Simulation summary

Formula	Space group	Theory	Remark	Bulk/shear modulus ratio	Longitudinal sound velocity v_L [km/s]	v_t [km/s]	Debye sound velocity v_D [km/s]	θ_Debye [K]	Amorphous limit of the lattice thermal conductivity [W/(m·K)]
Th3Sb4	I-43d	r2SCAN+rVV10	-	1.81	3.96	2.23	2.48	238	0.49
ScMgAuGa	F-43m	DFT-r2SCAN	metallic, and in good metals electrons carry most of the heat	2.57	4.23	2.14	2.40	272	0.68
α-manganese(II) pyrovanadate	-	r2SCAN+U	-	2.49	5.85	2.99	3.35	427	1.2
Ba2MgH6	P-3m1	DFT-r2SCAN	-	1.22	4.59	2.87	3.16	390	0.98
Y2TiIr4Si3	P-4m2	DFT-r2SCAN	metallic, and in good metals electrons carry most of the heat	2.80	5.11	2.51	2.82	326	0.85